Simulation summary

Formula & Space group & Case & Theory & Remark & Result \\
\hline
AlB$_{4}$CrMn$_{2}$ & Pmmm, #47 & - & r²SCAN & - & density 5.36 g/cm³ \\
SSeSi & Ima2, #46 & free carriers (electrons) & r²SCAN+SOC & - & Seebeck coefficient at 300 K (doping 1e+18 per cm³) -522 μV/K; Seebeck coefficient at 300 K (doping 1e+19 per cm³) -324 μV/K; Seebeck coefficient at 300 K (doping 1e+20 per cm³) -139 μV/K; Seebeck coefficient at 300 K (doping 1e+21 per cm³) -35 μV/K \\
a-Si-B-O (cation ratio Si:B = 56:44) & - & - & r²SCAN+rVV10 & a learned potential made the glass; the cells have voids & electronic dielectric constant 2.13; static dielectric constant 3.59 \\
AgCrO$_{6}$Te & Cc, #9 & - & r²SCAN & - & largest spin moment within a sphere 1.59 μB; mean spin splitting in the top 1 eV of filled states 0.034 eV; mean spin splitting in the bottom 1 eV of empty states 0.028 eV \\